| formula | space group | system | method | remark | result |
|---|---|---|---|---|---|
| C2H8Cl2N4Te2Zn | No. 2 | - | HSE06+D3 | - | V/N 16.2 Å^3/atom |
| Ga2Ca3N4 | No. 15 | gallium monovacancy, optimal growth conditions for forming the defect | r²SCAN with HSE06 band edges | further charges may be stable | ΔHf (EF = E_VBM + Eg/2) 2.47 eV |
| SnHf8 | No. 139 | - | DFT-r2SCAN | - | N(EF) with SOC 1.02 per eV per atom |
| ZnRuNbHf | No. 139 | - | MS-PBEl | - | V/N 16.5 Å^3/atom |